Calculations on FeAl₃O₆ in Pna2₁ with r²SCAN+U yield a formation enthalpy of -2.9 eV/atom.

With PBEsol, we obtain for RbLaO₂ in R3̄m a wavenumber of the lowest-lying optical phonon at the Brillouin zone centre (negative if imaginary) of 62.15 cm-1, a lattice thermal conductivity (κxx + κyy + κzz)/3 at 300 K of 4.485 W/mK, a κL (⊥ c, 300 K) of 5.544 W/mK, a κL along the c axis at 300 K of 2.368 W/mK and an average lattice thermal conductivity of the isotopically pure crystal at 300 K of 4.505 W/mK.

Calculations on LiAu3S2 in Cccm with r²SCAN+rVV10, averaged at 300 K yield an average effective mass of holes of 0.48 m_e.

Calculations on LiCrO₂ in Fd3̄m with r²SCAN+U yield a net spin moment of 0.0 μB/atom.

Calculations on ZnBr₃Cl in P3₁12 with r²SCAN+rVV10 yield a net spin moment of 0.0 μB/atom.

Calculations on Ba₂BiSbO₆ in R3̄ with DD-r²SCANH with spin-orbit coupling yield a theoretical E_gap of 3.3 eV.

Calculations on PtAuGa₄ in P4/mmm with r2SCAN yield a width of the hyperbolic energy window of 0.00 eV, a CIELAB chroma of 13, a CIELAB L* of 81, a redness (a*) of 10, a b* component in CIE L*a*b* color space of 8 and a lowest principal plasma energy of 7.49 eV.

With PET-OMat-S (machine-learned potential), we obtain for β-LiAl (uniaxial [110] strain of -2%) a volume per atom of 16 A^3/atom.

Calculations on Rb2CeI6 in P-3m1 with r²SCAN+rVV10 yield a volume per atom of 44 A^3/atom.

Calculations on Li₂BaF₄ in I4̄2d with r2SCAN yield a volume per atom of 14 A^3/atom.

Calculations on AgBiP₂S₆ in P2₁ with r2SCAN yield an electronic part of the relative permittivity (εel) of 7.45, a lowest Γ-point optical vibrational wavenumber of 32 cm-1 and a top of the phonon spectrum at Γ with the LO–TO correction applied of 632 cm-1.

With r2SCAN, we obtain for SrCdSe₂ in P3m1 a volume per atom of 31 A^3/atom.